First-principles data

2H-NbS2; r2SCAN+rVV10; percent change in lattice parameter a per 1% change in volume: 0.11; Δc/c_0 in percent at a ΔV/V_0 of 1%: 0.77